DFT results

formula; symmetry; case; method; surface ionization potential from the HSE06 hybrid functional [eV]; surface EA (HSE06) [eV]
KLiTe; P4/nmm; (001) surface; HSE06, as a correction to r2SCAN; 3.53; 0.12